DFT results

With r²SCAN, we obtain for Rh4Sb (I4/m) a unit cell volume of 148.4 Å³, a number of atoms in the cell of 10 and a volume per atom of 14.84 Å³.

Calculations on CsGaS2-mC16 (C2/c) with MACE-MPA-0+D3(BJ) (machine-learned potential) yield a volume of the conventional unit cell (Z = 4) of 491.5 Å³.

Calculations on TmNiSi2 (Cmcm, #63) with r²SCAN yield a cell volume (16 atoms) of 250.1 Å³.

With r²SCAN, we obtain for V6MnNi (P4/mmm, #123) a unit cell volume (Z = 1) of 101.0 Å³.

With r2SCAN+SOC, we obtain for Ta2Se3 (P2_1/m, #11) a volume of the unit cell of 203.5 Å³ and a number of atoms in the cell of 10.

Calculations on TaNb3O8F4 (Pmm2, #25) with PET-MAD-S 1.6 (machine-learned potential) yield a cell volume V (16 atoms) of 243.4 Å³ and a volume per atom of 15.22 Å³.

Calculations on C49 hafnium digermanide with HSEsol+SOC yield a unit cell volume of 207.6 Å³ and a number of formula units Z of 4.

With r²SCAN, we obtain for YAgPb (P-62m, #189) a conventional cell volume of 221.4 Å³, a number of formula units Z of 3 and a volume per atom of 24.60 Å³.

With r²SCAN, we obtain for LaPtSn2 (Immm, #71) a unit cell volume of 798.7 Å³, a number of atoms in the cell of 32 and a volume per atom of 24.96 Å³.

With r2SCAN+SOC, we obtain for Zn4ZrN2As2 (P4/mmm, #123) a unit-cell volume (9 atoms) of 138.3 Å³ and a volume per atom of 15.37 Å³.

Calculations on CoAuP (P4/nmm, #129) with HISS+SOC yield a cell volume of 81.53 Å³ and a number of formula units Z of 2.

With r²SCAN, we obtain for Ag2CuPTe4 (I-4, #82) a unit cell volume of 459.7 Å³, a number of formula units Z of 2 and a volume per atom of 28.73 Å³.

Calculations on Ga3B3N5As (P3m1, #156) with PBE+D3(BJ) yield a volume of the unit cell (12 atoms) of 119.4 Å³.

Calculations on ScAl5N6 (P31m, #157) with r²SCAN yield a volume of the unit cell (Z = 1) of 131.7 Å³ and a volume per atom of 10.98 Å³.

With r2SCAN+rVV10, we obtain for C10H12N4O (P2/c) a cell volume of 484.9 Å³ and a number of atoms in the cell of 54.

Calculations on B6N5Sb (P-6m2, #187) with rev-vdW-DF2 yield a unit cell volume of 139.6 Å³ and a number of atoms in the cell of 12.

With r²SCAN, we obtain for Ti4CuAu3 (P4mm, #99) a unit cell volume (Z = 1) of 129.4 Å³.

With r²SCAN, we obtain for CuV2Se4 (Pm) a unit cell volume (Z = 1) of 141.4 Å³.

Calculations on TiSeTe (P-6m2) with LDA yield a unit cell volume (6 atoms) of 135.8 Å³.

With HSE06+D3, we obtain for Hg3BeTe4 (I-42m, #121) a conventional cell volume of 476.6 Å³ and a number of atoms in the cell of 16.

With r²SCAN, we obtain for Ba3YCu4O8 (P4/mmm, #123) a unit cell volume of 721.0 Å³, a number of formula units Z of 3 and a volume per atom of 15.02 Å³.

With r²SCAN, we obtain for Sr2Al3Ge (P-6m2) a volume of the conventional unit cell (6 atoms) of 161.5 Å³.

With r2SCAN+rVV10, we obtain for BiTe (Fm-3m) a unit-cell volume (8 atoms) of 266.0 Å³ and a volume per atom of 33.25 Å³.

Calculations on PbBi6Se10 (R-3m, #166) with PBE+D3(BJ) yield a volume of the unit cell (hexagonal axes) of 1440 Å³ and a number of atoms in the cell of 51.

With r²SCAN, we obtain for AcB4 (P4/mbm, #127) a unit cell volume (Z = 4) of 240.6 Å³ and a volume per atom of 12.03 Å³.

With r²SCAN, we obtain for BaRh3Si2 (Imma, #74) a unit-cell volume of 411.1 Å³, a number of atoms in the cell of 24 and a volume per atom of 17.13 Å³.

Calculations on ErPt (Pm-3m) with r²SCAN yield a unit cell volume of 40.56 Å³, a number of atoms in the cell of 2 and a volume per atom of 20.28 Å³.

With MACE-MPA-0 (machine-learned potential), we obtain for LaCoGa5 (P4/mmm, #123) a volume of the unit cell (7 atoms) of 132.3 Å³ and a volume per atom of 18.91 Å³.

Calculations on vivianite-type Mg3(PO4)2·8H2O with r2SCAN+rVV10 yield a volume of the conventional unit cell (74 atoms) of 579.4 Å³ and a volume per atom of 7.830 Å³.

Calculations on CsScV2O7 (R3m, #160) with r²SCAN yield a cell volume V (hexagonal axes, Z = 3) of 599.6 Å³.

With PET-OMat-S (machine-learned potential), we obtain for RhPt2Zn (I4/mmm, #139) a unit cell volume (8 atoms) of 118.5 Å³.

With r2SCAN+U, we obtain for NiCrSiO5 (C2/c, #15) a cell volume V of 324.5 Å³ and a number of atoms in the cell of 32.